r2SCAN predicts that WFeN2 (space group P63/mmc, No. 194) has a total magnetic moment per formula unit of 0.00 μB.